Computed values

| Crystal | Symmetry | Functional | Remark | Result |
|---|---|---|---|---|
| LaIr2Si2 | Fmmm | r2SCAN | - | cell volume V 353.2 Å³; number of formula units Z 4 |
| YAG (YAG) | - | vdW-DF3-opt2 | - | unit-cell volume 1744 Å³; number of formula units Z 8 |
| CoCuAl2 | Fm-3m | r2SCAN | - | volume of the unit cell 194.2 Å³; number of atoms in the cell 16; volume per atom 12.14 Å³ |
| NbNiCu2 | P4mm | HISS | - | unit cell volume 51.86 Å³; number of atoms in the cell 4 |
| Ru7Al3 | C2/m | PBEsol | - | unit cell volume (Z = 2) 269.2 Å³ |
| hexagonal lutetium oxide | - | optB88-vdW | - | volume of the unit cell 64.98 Å³; number of formula units Z 1 |
| PtAlNbO6 | P312 | r2SCAN | - | unit cell volume (Z = 1) 92.52 Å³ |
| Pt3TiTeSe7 | Cm | BEEF-vdW | doubtful: it relaxed to a cell whose proportions differ from the given one's by over 8% | conventional cell volume 610.5 Å³; number of atoms in the cell 24; volume per atom 25.44 Å³ |